First-principles data

crystal, space group, system, functional, remark, result
tetragonal Al1 In1 Te4 Zn1, I-4, temperature: 300, Boltzmann equation in the hybrid HSE06, -, "average lattice thermal conductivity at 300 K from the Boltzmann transport equation (HSE06) 4.83 W/m·K; smallest principal value of the HSE06 BTE lattice thermal conductivity tensor at 300 K 4.49 W/m·K; κph anisotropy ratio (max/min, 300 K, HSE06-BTE) 1.23; mean ratio of phonon linewidth to phonon frequency at 300 K from the Boltzmann equation with HSE06 force constants 0.94 %; wave-like tunneling fraction of κL at 300 K from the Boltzmann transport equation with HSE06 0.91 %"
orthorhombic Mn1 O4 V1, Imma, start: r²SCAN, spin-polarised G0W0 from r2SCAN (with PBEsol+U's spin-orbit coupling added), -, "Eg (r²SCAN+G₀W₀+SOC) 2.04 eV; conduction band edge spin splitting (r2SCAN+G0W0 with SOC) 0.00 eV; energy of the lowest unoccupied d level above the conduction band minimum (G0W0 on r2SCAN, with SOC) 0.00 eV"
tetragonal Hf1 Nb1 Ni14, P4/mmm, -, r2SCAN, -, saturation magnetic polarisation Js 0.35 T; P(EF) -78 %
dolomite-type SrMgC₂O₆, -, (0001) in-plane biaxial strain of +1%, HSE06, -, calculated energy band gap 7.04 eV
tetragonal garnet CaGeO₃, -, "substitutional Al impurity at the Ge site, on the 8d position, fractional coordinates 0, 0, 0.5", r2SCAN with HSE06 band edges, further charges may be stable, acceptor ionization energy (0/-1) 1.17 eV; (0/-1) acceptor level below the conduction band 3.41 eV
wolframite-type ScTaO4, P2/c, holes, r2SCAN+SOC, -, "S (600 K, doping 1e+18 cm⁻³) 841 μV/K; S (600 K, doping 1e+19 cm⁻³) 643 μV/K; S (600 K, doping 1e+20 cm⁻³) 445 μV/K; S (600 K, doping 1e+21 cm⁻³) 252 μV/K"
CaLa3Ru, Pmmm, -, r2SCAN, -, Fermi-level density of states 1.08 per eV per atom
orthorhombic Cs1 I1 Mo1 O6, Pna2₁, -, r2SCAN, -, heat of formation -1.51 eV atom⁻¹
monoclinic Na₄CmO₄, C2/m, -, r2SCAN, -, energy separation to the next valence band of the same spin 0.32 eV
diamond cubic Si, Fd-3m, Ga on Si's site next to interstitial C, HSE06, -, total magnetic moment in charge state 0 1 μ_B; total magnetic moment in charge state -1 0 μ_B
triclinic Cr2 Mg1 O10 P2, P-1, -, r2SCAN+U, -, G 85.6 GPa; tensile modulus 208 GPa; Poisson's ratio ν 0.21; density 3.59 g/cm3; bulk modulus −V(∂P/∂V) 119 GPa; universal elastic anisotropy index 0.55
orthorhombic Li2 O6 P1 V1, Pna2₁, at 300 kelvin, r2SCAN, -, frequency ω at which the normalized cumulative κL of 100 nm grains reaches 50% 75 1/cm; frequency ω at which the normalized cumulative κL of 100 nm grains reaches 90% 180 1/cm
Ti2V2C3N, Cmmm, -, PBEsol, -, volume per atom 9.2 Å^3/atom
tetragonal Ge1 Mn1 Mo1, I4/mmm, -, r2SCAN, -, lightness (L*) 75; a* -3; CIE b* 2; metric chroma C*ab 4
tetragonal In1 Pd2 Pt6, P4₂/mnm, -, r2SCAN, -, volume per atom 15.6 Å^3/atom
rhombohedral Co12 Mn5 Y2, R-3m, -, r2SCAN, -, density 7.52 g/cm3
orthorhombic Al5 Ca2 Pd3, Ibam, -, r2SCAN, -, calculated energy band gap 0.00 eV
triclinic Mg4 N4 Ti1, P-1, free carriers (electrons), HSE06+SOC, -, "S (600 K, doping 1e+18 cm⁻³) -490 μV/K; S (600 K, doping 1e+19 cm⁻³) -294 μV/K; S (600 K, doping 1e+20 cm⁻³) -122 μV/K"
rhombohedral Cl3 Cr1, R-3, -, r2SCAN+U+rVV10, -, layer exfoliation energy 13.0 meV/Å^2; energy of exfoliation 50 meV atom⁻¹; monolayer ionization energy 7.72 eV; E_vac − E_CBM (monolayer) 4.90 eV
V₃Ir on top of Ge (110), -, -, r2SCAN with HSE06 band edges, this method failed its lab check, n-SBH 0.60 eV; p-SBH 0.05 eV
rhombohedral Ag4 As1 S8 Y3, R-3m, -, r2SCAN shifted to the HSE06 gap, -, refractive index in the long-wavelength limit 3.01; ε∞ 9.06; index of refraction n for 589 nm light 3.62; double refraction at long wavelengths 0.212; birefringence at 589 nm 0.463; optical absorption edge at 1 μm⁻¹ (direct transitions only) 1.63 eV
BaMgAg2Zn2, P-3m1, -, r2SCAN, -, absorptive part of the interband relative permittivity at 0.5 eV 38; absorptive part of the interband relative permittivity at 0.75 eV 33; absorptive part of the interband relative permittivity at 1 eV 34; absorptive part of the interband relative permittivity at 1.25 eV 26; absorptive part of the interband relative permittivity at 1.5 eV 20; absorptive part of the interband relative permittivity at 2 eV 11
cubic Hg1 Rb2 Se1, Fm-3m, -, r2SCAN+rVV10, -, 4p orbital population per Rb atom (occupied states) 6.0; VBM-referenced center of mass of the occupied Rb 4p partial DOS -10.94 eV; 5d orbital population per Hg atom (occupied states) 10; VBM-referenced center of mass of the occupied Hg 5d partial DOS -6.48 eV; 4p orbital population per Se atom (occupied states) 5.3; VBM-referenced center of mass of the occupied Se 4p partial DOS -0.48 eV
tetragonal Cu1 Li1 Se4 Sn1 Sr1, I-4, -, DD-r2SCANH with spin-orbit coupling, -, difference between the lowest direct and fundamental band gaps (E_dir − Eg) in DD-r2SCANH 0.02 eV
(10-1) monoclinic Be1 Si1 Ta2 surface, P2₁/m, -, r2SCAN, -, γ_surf 3.12 J m⁻²
(10-10) trigonal Al2 O6 W1 surface, P-31m, "terminated by AlO₂ over WO₂, from the bulk band edges", HSE06, -, surface electron affinity χ 3.02 eV
orthorhombic Au1 Gd1 O3, Pbcm, -, r2SCAN, -, calculated lowest direct bandgap 2.40 eV; calculated band gap including spin-orbit coupling 2.36 eV
lithiowodginite (LiTa₃O₈), -, Ta interstitial, HSE06, further charges may be stable, (+2/+1) double donor level above the valence band 4.53 eV; (+2/+1) double donor level below the conduction band 0.45 eV
monoclinic ordered Sn₀.₂Si₀.₈, Cm, "substitutional Ge impurity at the Si site (site 2 of 5), 1-in-24 replacement", HSE06, doubtful: it includes the strain energy of another functional's geometry, ΔE_sub 0.01 eV
Sc2WC2, C2/c, -, PBEsol, -, calculated energy band gap 0.00 eV
trigonal Ba3 O9 Sn2 Zr1, P-3m1, -, r2SCAN, without LO-TO splitting, highest-frequency Γ mode without LO–TO splitting 775 1/cm
alpha-AgSbS₂, C2/c, free carriers (electrons), HSE06+SOC, -, "S (900 K, doping 1e+18 cm⁻³) -650 μV/K; S (900 K, doping 1e+19 cm⁻³) -452 μV/K; S (900 K, doping 1e+20 cm⁻³) -256 μV/K; S (900 K, doping 1e+21 cm⁻³) -82 μV/K"